First-principles data

With r²SCAN, we obtain for Ag3VO4 (Pnma) a conventional cell volume of 486.1 Å³ and a number of atoms in the cell of 32.
Calculations on In2Te3 (P2/m) with r2SCAN+rVV10 yield a volume of the conventional unit cell of 721.6 Å³ and a number of formula units Z of 4.